Formula, Symmetry, System, Theory, Result
CoCrO4 (011), Cmcm, "top layer 4 O, then Cr", r2SCAN+U, sphere-integrated magnetisation of the outermost cobalt atoms 2.49 Bohr magnetons
Ba3Gd2O7 (101), I4/mmm, "top layer a half-occupied layer of Ba, then O", r²SCAN, sphere-integrated magnetisation of the outermost gadolinium atoms 6.67 Bohr magnetons; sphere-integrated magnetisation of the outermost oxygen atoms 0.65 Bohr magnetons
α-MnSe (100), -, "top layer MnSe, then MnSe", r²SCAN, sphere-integrated magnetisation of the outermost manganese atoms 4.33 Bohr magnetons
MnO7P2Rb (110), P21/c, "top layer O, then a half-occupied layer of Rb2O2 and Rb", r2SCAN+U, sphere-integrated magnetisation of the outermost manganese atoms 3.31 Bohr magnetons
C6H12N2NiO6, P21, "(100) surface, ending in H (out of CH2) over half a plane of H, OH (out of COH), C (out of COH), half a plane of H, CH (out of CH2), C, H and N", r2SCAN+U+rVV10, sphere-integrated magnetisation of the outermost nickel atoms 1.66 Bohr magnetons
Al2B2Fe3 (10-1), P2/m, "top layer Al, then Fe", r²SCAN, sphere-integrated magnetisation of the outermost iron atoms 2.17 Bohr magnetons
PuRu3B2, P6/mmm, "(0001) surface, ending in half a plane of PuB2 over 3 Ru", r²SCAN, sphere-integrated magnetisation of the outermost plutonium atoms 5.14 Bohr magnetons; sphere-integrated magnetisation of the outermost ruthenium atoms 0.29 Bohr magnetons
Fe3B4, Immm, "(001) surface, ending in Fe over B", r²SCAN, sphere-integrated magnetisation of the outermost iron atoms 1.93 Bohr magnetons
Pt4Rh (101), I4/m, "top layer a half-occupied layer of Rh, then Pt", r²SCAN, sphere-integrated magnetisation of the outermost rhodium atoms 1.00 Bohr magnetons; sphere-integrated magnetisation of the outermost platinum atoms 0.24 Bohr magnetons
O6Ta2Ti (001), P42/mnm, "top layer a half-occupied layer of TiO2, then TaO2", r²SCAN, sphere-integrated magnetisation of the outermost titanium atoms 0.01 Bohr magnetons
tetragonal Ba2CoO7Si2 (100), -, "top layer O, then Ba", r2SCAN+U, sphere-integrated magnetisation of the outermost cobalt atoms 2.42 Bohr magnetons
Zn4MnTe5, Cm, "(010) surface, ending in Zn4MnTe5 over Zn4MnTe5", r2SCAN+rVV10, sphere-integrated magnetisation of the outermost manganese atoms 4.39 Bohr magnetons
EuAu2Si2, I4/mmm, "(103) surface, ending in Au over Si", r²SCAN, sphere-integrated magnetisation of the outermost europium atoms 6.79 Bohr magnetons
GdBe13, Fm-3c, "(100) surface, ending in half a plane of Gd over 2 Be", r²SCAN, sphere-integrated magnetisation of the outermost gadolinium atoms 7.17 Bohr magnetons
MnAu4, I4/m, "(101) surface, ending in Au over Au and Mn", r²SCAN, sphere-integrated magnetisation of the outermost manganese atoms 4.35 Bohr magnetons
Al4EuIrSi2 (001), P4/mmm, "top layer a half-occupied layer of Eu, then Si", r²SCAN, sphere-integrated magnetisation of the outermost europium atoms 6.81 Bohr magnetons
GdH3, P-3c1, "(10-10) surface, ending in GdH3 over H", r²SCAN, sphere-integrated magnetisation of the outermost gadolinium atoms 6.75 Bohr magnetons
Co4Ni, I4/m, "(101) surface, ending in Co over Co and Ni", r²SCAN, sphere-integrated magnetisation of the outermost cobalt atoms 2.11 Bohr magnetons; sphere-integrated magnetisation of the outermost nickel atoms 0.77 Bohr magnetons
spinel Cr2S4Zn (110), Fd-3m, "top layer a half-occupied layer of S, then a half-occupied layer of Cr, a half-occupied layer of S and ZnCrS2", r²SCAN, sphere-integrated magnetisation of the outermost chromium atoms 2.68 Bohr magnetons
AlCo6Fe5 (011), Immm, "top layer a half-occupied layer of Al, then Co", r²SCAN, sphere-integrated magnetisation of the outermost cobalt atoms 1.99 Bohr magnetons; sphere-integrated magnetisation of the outermost iron atoms 3.16 Bohr magnetons
Cu2IrO5, C2/c, "(132) surface, ending in Cu0.5O (out of Cu2IrO5) over Cu1.5IrO4 (out of Cu2IrO5) and Cu2IrO5", r²SCAN, sphere-integrated magnetisation of the outermost copper atoms 0.02 Bohr magnetons
BFeMnO4 (210), Pnma, "top layer 3 O, then O", r2SCAN+U, sphere-integrated magnetisation of the outermost oxygen atoms 0.15 Bohr magnetons; sphere-integrated magnetisation of the outermost manganese atoms 4.08 Bohr magnetons; sphere-integrated magnetisation of the outermost iron atoms 3.86 Bohr magnetons
As3EuNi5 (010), Cmcm, "top layer a half-occupied layer of Ni, then 2 Ni and 3 As", r²SCAN, sphere-integrated magnetisation of the outermost europium atoms 6.76 Bohr magnetons
Fe3Ga2, R-3m, "(10-11) surface, ending in Ga over Fe", r²SCAN, sphere-integrated magnetisation of the outermost iron atoms 3.04 Bohr magnetons